{"formula": "La2InGe2", "sg": "P4/mbm", "case": "Ga substituting for In, 1 in 6", "xc": "r²SCAN+SOC", "electronic density of states near the Fermi level (within about 0.4 eV) [states/eV per atom]": 0.434}
{"formula": "Zr2Fe17", "sg": "P63/mmc", "xc": "r2SCAN meta-GGA", "ρ [g/cm³]": 7.50, "decomposition energy ΔE_d (compound minus competing phases) [meV/atom]": 56, "cohesive energy [eV/atom]": 4.79, "DOS(E_F) [per eV per atom]": 0.46}